First-principles data

Task: estimate the r²SCAN result for LuNi4Au in F-43m, no. 216.
Answer: normalized volume derivative of the magnetic moment, (V/M)(dM/dV) 2.54 and bulk modulus 168 GPa

Q: What does r²SCAN give for Ca2LaRhPt2Pb3 in Amm2, no. 38?
A: The L* value is 77, the a* (CIELAB colour) is -1, the yellowness (b*) is 4 and the C* is 4.